Formula & Symmetry & Method & Result \\
\hline
scheelite-type YVO4 & - & DFT (LDA) & conventional cell volume 268.3 Å³; number of atoms in the cell 24; volume per atom 11.18 Å³ \\
GeClF & P1 & r²SCAN+rVV10 & conventional cell volume (Z = 2) 128.8 Å³ \\
TiSe5 & Cmcm & rev-vdW-DF2 & conventional cell volume (24 atoms) 581.8 Å³ \\
HfZrNb2N4 & P-6m2 & DFT (PBEsol) & conventional cell volume 87.80 Å³; number of formula units Z 1 \\
ZnAu2Al & No. 123 & DFT (PBEsol) & conventional cell volume (Z = 1) 62.42 Å³ \\
ordered In0.4Ga0.4Al0.2N & No. 119 & DFT (PBEsol) & conventional cell volume (20 atoms) 253.8 Å³ \\
Sc2Mn2Ga2C & No. 12 & DFT (PBEsol) & conventional cell volume (Z = 2) 197.5 Å³; volume per atom 14.11 Å³ \\
MgPd5Ag2 & P2/m & DFT (r2SCAN) & conventional cell volume 124.7 Å³; number of atoms in the cell 8; volume per atom 15.59 Å³ \\
Cs2Cu3SnF12 & R-3m & DFT (r2SCAN) & conventional cell volume (hexagonal axes, Z = 3) 893.2 Å³ \\
NiTeO4 & I41/a & DFT (r2SCAN) & conventional cell volume 527.0 Å³; number of formula units Z 8 \\
TaTi2C3 & No. 164 & DFT (PBEsol) & conventional cell volume (Z = 1) 61.63 Å³; volume per atom 10.27 Å³ \\
O3-NaRhO2 & No. 166 & DFT (PBEsol) & conventional cell volume (hexagonal axes, Z = 3) 129.2 Å³ \\
EuGd2Te4 & Pnma & DFT (r2SCAN) & conventional cell volume 973.3 Å³; number of formula units Z 4 \\
ordered GaSb0.25As0.75 & No. 8 & DFT (PBEsol) & conventional cell volume 385.2 Å³; number of atoms in the cell 16; volume per atom 24.07 Å³ \\
CdS & No. 160 & DFT (PBEsol) & conventional cell volume (hexagonal axes, 30 atoms) 741.1 Å³; volume per atom 24.70 Å³ \\
IrCuGa3 & No. 12 & DFT (r2SCAN) & conventional cell volume (Z = 4) 308.4 Å³ \\
CaMg2Te3 & No. 63 & PET-OMAD-S (machine-learned potential) & conventional cell volume 805.5 Å³; number of atoms in the cell 24 \\
BaLa4S5 & No. 12 & r²SCAN+rVV10 & conventional cell volume (20 atoms) 527.6 Å³ \\
InAuSb2 & No. 160 & PET-OMat-S (machine-learned potential) & conventional cell volume (hexagonal axes) 395.5 Å³; number of formula units Z 3 \\
Cu4VO4 & No. 12 & r²SCAN+U & conventional cell volume 397.8 Å³; number of atoms in the cell 36 \\
BaPdF6 & No. 166 & DFT (r2SCAN) & conventional cell volume (hexagonal axes, Z = 3) 347.5 Å³; volume per atom 14.48 Å³ \\
Hg2CdSeTe2 & Imm2 & DFT (PBEsol) & conventional cell volume (Z = 2) 388.2 Å³ \\
InGaN2 & No. 115 & DFT (LDA) & conventional cell volume 51.68 Å³; number of formula units Z 1 \\
CaGeN & No. 129 & DFT (r2SCAN) & conventional cell volume (Z = 2) 95.22 Å³ \\